DFT results

Ba2Pd3Si5 (Ibam, orthorhombic) by r2SCAN meta-GGA -> energy above the convex hull 61 meV atom⁻¹, atomisation energy per atom 4.56 eV atom⁻¹, density of states at the Fermi level 0.40 per eV per atom, γ_band 9.5 mJ/(mol K²), ρ 6.14 g cm⁻³
ZrNiAg (P4/nmm) by r2SCAN meta-GGA -> energy above the convex hull 63 meV atom⁻¹, atomisation energy per atom 4.65 eV atom⁻¹, density of states at the Fermi level 0.35 per eV per atom, γ_band 2.46 mJ/(mol K²), ρ 8.60 g cm⁻³
YZn2Ge2 (Cmcm, orthorhombic) by r2SCAN meta-GGA -> energy above the convex hull 82 meV atom⁻¹, atomisation energy per atom 3.37 eV atom⁻¹, density of states at the Fermi level 0.26 per eV per atom, γ_band 3.10 mJ/(mol K²), ρ 6.60 g cm⁻³
Co3Pt4Cu (P4/mmm, tetragonal) by r2SCAN meta-GGA -> energy above the convex hull 0.0 meV atom⁻¹, atomisation energy per atom 5.25 eV atom⁻¹, density of states at the Fermi level 0.65 per eV per atom, γ_band 12.32 mJ/(mol K²), ρ 15.84 g cm⁻³, formation energy with SOC -0.142 eV atom⁻¹